Computed values

* GaO(OH) (R3m): r2SCAN+rVV10 volume of the unit cell (hexagonal axes) 104.8 Å³, number of formula units Z 3, volume per atom 8.730 Å³
* NdPt2B2C (#139): r2SCAN+rVV10 volume of the unit cell (12 atoms) 157.4 Å³
* Hf4SSe7 (#156): rVV10 volume of the unit cell 304.5 Å³, number of formula units Z 1
* Ni2Ru2Rh (#12): DFT (r2SCAN) volume of the unit cell (Z = 4) 247.6 Å³, volume per atom 12.38 Å³
* BiAlO3 (#155): DFT (PBE) volume of the unit cell (hexagonal axes) 375.9 Å³, number of atoms in the cell 30
* Na2LiAg2AuC6 (#5): DFT (r2SCAN) volume of the unit cell 469.7 Å³, number of atoms in the cell 24, volume per atom 19.57 Å³
* Ga5InN6 (Cm): GFN1-xTB (tight binding) volume of the unit cell (24 atoms) 325.9 Å³
* Li3Nb2VCo3Al3 (#44): PET-OMat-S+D3(BJ) (machine-learned potential) volume of the unit cell 296.2 Å³, number of formula units Z 2
* InLiO2 (#194): DFT (PBEsol) volume of the unit cell (Z = 2) 107.1 Å³, volume per atom 13.38 Å³
* Co2B (I4/mcm): DFT (LDA) volume of the unit cell 97.51 Å³, number of atoms in the cell 12, volume per atom 8.126 Å³
* L12 AuCu3 (#221): PET-MAD-S 1.6 (machine-learned potential) volume of the unit cell (Z = 1) 52.49 Å³
* Mg3O (#194): DFT (PBE) volume of the unit cell 128.2 Å³, number of formula units Z 2
* ZrWFe2Si2 (Pm): DFT (PBE) volume of the unit cell 248.4 Å³, number of formula units Z 3
* α-tetrathiafulvalene (C6H4S4): PET-MAD-S 1.6+D3(BJ) (machine-learned potential) volume of the unit cell 370.5 Å³, number of formula units Z 2
* CsI3 (#62): DFT (r2SCAN) volume of the unit cell 800.0 Å³, number of formula units Z 4
* L12 TiNi3: DFT (r2SCAN) volume of the unit cell (4 atoms) 45.65 Å³
* Nb6GePt (#200): LAK volume of the unit cell 142.7 Å³, number of formula units Z 1
* Y2MgB4O10 (#14): DFT (r2SCAN) volume of the unit cell (Z = 2) 307.0 Å³
* Ca2SnO4 (#55): PET-MAD-S 1.6 (machine-learned potential) volume of the unit cell (Z = 2) 182.4 Å³
* LaY3Ag2 (#123): hybrid DFT (HSE06) volume of the unit cell 170.0 Å³, number of atoms in the cell 6
* TaMo3S4Se4 (#156): GFN1-xTB (tight binding) (remark: doubtful: it relaxed to a cell whose proportions differ from the given one's by over 8%) volume of the unit cell 223.7 Å³, number of formula units Z 1, volume per atom 18.64 Å³
* YSc2GaC (#123): MACE-MPA-0 (machine-learned potential) volume of the unit cell (5 atoms) 97.48 Å³
* TaTi2Mo9 (#71): DFT (PBEsol) volume of the unit cell 370.8 Å³, number of formula units Z 2
* zircon-type HfSiO4: hybrid DFT (HSE06) volume of the unit cell (Z = 4) 255.9 Å³, volume per atom 10.66 Å³
* Ti2Fe2Rh2SiAl (#115): DFT (PBEsol) volume of the unit cell 100.9 Å³, number of atoms in the cell 8
* B2 FeCo: DFT (r2SCAN) volume of the unit cell 22.86 Å³, number of atoms in the cell 2, volume per atom 11.43 Å³
* ordered CuInSe1.5S0.5 (#5): DFT (r2SCAN) volume of the unit cell (16 atoms) 378.4 Å³, volume per atom 23.65 Å³
* AuCd (#166): SCAN+rVV10 volume of the unit cell (hexagonal axes, 6 atoms) 109.9 Å³
* Ni4In (#74): HSE03 (remark: doubtful) volume of the unit cell 259.3 Å³, number of formula units Z 4
* P4S3 (#62): r2SCAN+D4 volume of the unit cell (Z = 4) 697.8 Å³, volume per atom 24.92 Å³
* SiSe2 (#122): MACE-MPA-0+D3(BJ) (machine-learned potential) volume of the unit cell 305.8 Å³, number of atoms in the cell 12
* V6Co5Ir (#71): DFT (r2SCAN) volume of the unit cell (Z = 2) 297.0 Å³, volume per atom 12.38 Å³